r2SCAN predicts that Ti<sub>4</sub>Pd<sub>5</sub>Zn (P4/mmm, tetragonal) has a ratio of absorption cross-section to particle volume for a small sphere suspended in water at wavelengths of 400 to 700 nm of 18 μm²/μm³ and a ratio of absorption cross-section to particle volume for a small sphere suspended in water at wavelengths of 700 to 1350 nm of 4.9 μm²/μm³.